First-principles data

r2SCAN meta-GGA predicts that Ni2 Rh7 Ru2 (P-1) has a ρλ figure of merit along the worst transport axis of 9.72 ×10⁻¹⁶ Ω m² and a transport spin polarization of -26 %.
optB88-vdW predicts that ordered Hf0.5Zr0.5RuSb (P-4m2) has a formation enthalpy of -0.47 eV atom⁻¹.
r2SCAN meta-GGA predicts that Ir2 La6 Rh1 Ru1 (R3) has a Vzz at the Ru nucleus of -6.02 ×10²¹ V/m², an EFG asymmetry parameter η at the Ru site of 0.00, a magnitude of e²qQ/h at the Ru site of 67.0 MHz, a highest Ru NQR frequency of 20.1 MHz, a Vzz at the Rh nucleus of -6.28 ×10²¹ V/m² and an EFG asymmetry parameter η at the Rh site of 0.00.
r²SCAN+rVV10 predicts that Al1 P1 Se1 (C2/m) has a single-axis rms displacement u_rms (Al, 0 K) of 0.055 Å, a single-axis rms displacement u_rms (P, 0 K) of 0.058 Å and a single-axis rms displacement u_rms (Se, 0 K) of 0.046 Å.
r2SCAN meta-GGA predicts that a K3 O4 Pt2(010) slab (Cmcm) (outermost layer K, subsurface 2 K) has a work function φ of 2.08 eV.
r²SCAN shifted to the HSE06 gap predicts that Bi3CuS5 (C2/m) has a refractive index extrapolated to infinite wavelength of 3.66, a clamped-ion dielectric permittivity ε(∞) of 13.4, a n at 589 nm of 4.50, a long-wavelength Δn of 0.231, a 589 nm birefringence of 0.687 and a direct absorption onset at α = 1 μm⁻¹ of 0.83 eV.
r²SCAN+rVV10 gives Cs1 I3 Rb2 (P-3m1) a formation enthalpy of -1.73 eV atom⁻¹.
r2SCAN meta-GGA gives pentacopper silicide (C2/m) a cell volume per atom of 11.6 Å³ per atom.
r²SCAN+rVV10 with HSE06 band edges gives orthorhombic KCuO2(010) on top of cubic GeTe(100) a valence band offset Ev(film) − Ev(substrate) of -0.94 eV and a conduction band offset Ec(film) − Ec(substrate) of 1.72 eV.
r²SCAN+rVV10 gives a B2 ThTe(110)/antifluorite Na2O(110) junction (remark: this method failed a lab check: work of separation) an ideal work of separation (W_sep) of 1.99 J/m².
BEEF-vdW gives an atomically thin sheet of Ga2 Mn2 Se5 (two layers, parallel, Se over Ga) a DOS within ~0.2 eV of EF of 0.204 states/eV per atom and a largest atomic spin magnetic moment of 4.292 Bohr magnetons.
r2SCAN meta-GGA gives La1 Mo1 N3 (P2_1/m) a Vzz at the La nucleus of -14.2 ×10²¹ V/m², an EFG asymmetry parameter η at the La site of 0.95, a magnitude of e²qQ/h at the La site of 70.6 MHz, a highest La NQR frequency of 13.7 MHz, a Vzz at the Mo nucleus of -7.69 ×10²¹ V/m² and an EFG asymmetry parameter η at the Mo site of 0.20.